Calculated properties

Calculations on MgCdTe2 (P3m1, No. 156) with PBEsol yield a unit cell volume of 135.3 Å³ and a number of formula units Z of 1.
With r²SCAN+rVV10, we obtain for B4N2PSb (Cm) a unit cell volume (16 atoms) of 182.3 Å³.
Calculations on Ge2ZrTiO6 (Pmm2) with r2SCAN yield a unit cell volume of 133.3 Å³, a number of formula units Z of 1 and a volume per atom of 13.33 Å³.
Calculations on PbSi3 (P2/m, No. 10) with PBEsol yield a unit cell volume of 191.7 Å³ and a number of formula units Z of 2.
Calculations on Bi6CdS8I4 (P-1) with r²SCAN+rVV10 yield a unit cell volume (19 atoms) of 579.5 Å³ and a volume per atom of 30.50 Å³.
Calculations on InGa4AlN6 (P3m1) with PBE yield a unit cell volume (12 atoms) of 147.0 Å³ and a volume per atom of 12.25 Å³.
Calculations on TaNb2HO3 (P4/mmm, No. 123) with r2SCAN yield a unit cell volume (7 atoms) of 75.81 Å³.
Calculations on KTiS2 (P63/mmc, No. 194) with r2SCAN yield a unit cell volume of 167.5 Å³, a number of formula units Z of 2 and a volume per atom of 20.94 Å³.
Calculations on GaPTeSe3 (P1) with r²SCAN+rVV10 yield a unit cell volume (Z = 1) of 165.5 Å³.
Calculations on Cs2AuCuO4 (Amm2, No. 38) with SevenNet-0 (machine-learned potential) yield a unit cell volume of 389.1 Å³, a number of atoms in the cell of 16 and a volume per atom of 24.32 Å³.
Calculations on Ti3RhH (P42/mmc, No. 131) with r²SCAN+rVV10 yield a unit cell volume of 129.5 Å³, a number of formula units Z of 2 and a volume per atom of 12.95 Å³.
With r2SCAN, we obtain for SmMg2Ga4 (Immm) a unit cell volume of 290.8 Å³, a number of formula units Z of 2 and a volume per atom of 20.77 Å³.
With r2SCAN, we obtain for CaNb2O6 (Pnma) a unit cell volume of 446.8 Å³ and a number of atoms in the cell of 36.
Calculations on PtSc2TcO6 (Cmmm) with r2SCAN yield a unit cell volume (20 atoms) of 231.0 Å³.
With PBE, we obtain for Cs2NaYCl6 (cesium sodium yttrium chloride) (Fm-3m, No. 225) a unit cell volume of 1292 Å³ and a number of formula units Z of 4.
Calculations on SnHg3S4 (P-43m) with PET-OMAD-S+D3(BJ) (machine-learned potential) yield a unit cell volume of 210.4 Å³ and a number of atoms in the cell of 8.
With r²SCAN+rVV10, we obtain for Sn2(BF4)F3 (P3m1, No. 156) a unit cell volume (Z = 1) of 167.5 Å³.
Calculations on LiInO2 (I41/amd) with SevenNet-l3i5 (machine-learned potential) yield a unit cell volume (Z = 4) of 182.5 Å³ and a volume per atom of 11.41 Å³.
With r²SCAN+rVV10, we obtain for Ba2LaSnSe5 (Cmc21, No. 36) a unit cell volume (Z = 4) of 1129 Å³.
Calculations on Ag5Al4 (Immm, No. 71) with EAM (force field) yield a unit cell volume (Z = 2) of 301.3 Å³.
With PBEsol, we obtain for MgCoAl4O8 (F-43m) a unit cell volume (56 atoms) of 530.8 Å³.
With PET-OMat-S (machine-learned potential), we obtain for Y3In3Se5S (Cm, No. 8) a unit cell volume of 688.7 Å³ and a number of formula units Z of 2.
With r2SCAN, we obtain for La3ScAl2H18 (P-3) a unit cell volume (Z = 1) of 236.9 Å³.
With r2SCAN, we obtain for AgInTe2 (silver indium telluride) (I-42d, No. 122) a unit cell volume of 541.9 Å³ and a number of formula units Z of 4.